Crystal; Space group; Case; Theory; Median free path of the heat carriers [nm]; κ-weighted median phonon speed [km s⁻¹]; Median τ_ph (heat carriers) [ps]
monoclinic FeGe; -; T = 300 K; r2SCAN; 11; 2.4; 4.6
SrCaGaGeN; P21/m; at 600 K; r2SCAN; 17; 2.6; 5.4
tetragonal SrGaAlS4 (strontium gallium aluminum sulfide); No. 125; T = 300 K; r2SCAN; 17; 2.6; 5.9
rhombohedral MgV(CO3)2; No. 148; T = 300 K; r2SCAN+U; 28; 3.8; 7.1
FeScIn2O6; R3; at 300 K; r2SCAN+U; 90; 3.4; 22
half-Heusler ZrIrAs; F-43m; at 600 K; r2SCAN; 24; 2.4; 7.5
MnTaO4; C2/m; at 600 K; r2SCAN+U; 18; 2.9; 4.6
tetragonal BaSiAs2; No. 122; T = 600 K; r2SCAN+rVV10; 5.6; 2.0; 3.2
orthorhombic Li2CdSiO4; No. 62; T = 600 K; r2SCAN; 23; 2.5; 9.6
Li2CrF6; P21/c; at 300 K; r2SCAN+U; 6.9; 2.8; 2.4
SrMg2N2; P-3m1; at 300 K; r2SCAN; 45; 4.0; 11
rhombohedral Cu3PtO6 (copper platinum oxide); No. 146; T = 300 K; r2SCAN; 41; 3.1; 12
orthorhombic Ti5Si4 (titanium silicide); No. 62; T = 300 K; r2SCAN; 50; 4.4; 10
triclinic Ag3(CO3)2; No. 2; T = 300 K; r2SCAN+rVV10; 5.0; 1.8; 3.3
orthorhombic Ba2NbWN5 (barium niobium tungsten nitride); No. 36; T = 300 K; r2SCAN; 20; 2.1; 8.5
black sodalite (Na4Al3Si3O12); -; T = 600 K; r2SCAN; 30; 3.2; 6.5
Ca2WO5; C2; at 600 K; r2SCAN; 13; 2.7; 4.2
orthorhombic SrSnO3; No. 62; T = 600 K; r2SCAN; 11; 3.2; 3.7
Pb2Ge(SeO3)4; P21/c; at 300 K; r2SCAN; 30; 1.8; 14
monoclinic Mn2SnS6 (manganese tin sulfide); No. 12; T = 300 K; r2SCAN+rVV10; 67; 3.1; 18
Ca4CeN4; C2/m; at 300 K; r2SCAN; 28; 3.3; 7.2
orthorhombic Co3V2O8 (cobalt vanadium oxide); No. 36; T = 600 K; r2SCAN+U; 21; 3.3; 5.5
Sr2ZnGe2OS6; P-421m; at 300 K; r2SCAN; 46; 2.4; 16
B2 PdCu; -; T = 600 K; r2SCAN; 2.8; 2.8; 0.90
monoclinic CuMgCoF6 (copper magnesium cobalt fluoride); No. 15; T = 300 K; r2SCAN+U; 8.0; 2.6; 3.1
triclinic Co2B2O5; No. 2; T = 300 K; r2SCAN+U; 35; 3.4; 8.6
tetragonal Sr4SbAsO; No. 107; T = 600 K; r2SCAN+rVV10; 12; 2.4; 4.2
monoclinic Lu2GeO5; No. 15; T = 600 K; r2SCAN; 9.6; 2.3; 3.9
Ba3ZnRu2O9; P63/mmc; at 300 K; r2SCAN; 18; 2.6; 6.5
orthorhombic Fe3Al2Si4 (iron aluminum silicide); No. 63; T = 300 K; r2SCAN; 24; 4.3; 5.2
P-Cu2MoS4; -; T = 300 K; r2SCAN+rVV10; 44; 2.4; 16
Ga2SeS2; Imm2; at 600 K; r2SCAN; 21; 2.2; 10